DFT results

* Ca$_{2}$Al$_{2}$Ge$_{3}$ [C2/m, #12]: DFT (r2SCAN) elastic constant C$_{44}$ 43.0 GPa, elastic constant C$_{55}$ 38.7 GPa, elastic constant C$_{66}$ 28.4 GPa, elastic constant C$_{15}$ -10.3 GPa, elastic constant C$_{25}$ 7.1 GPa, elastic constant C$_{35}$ -8.3 GPa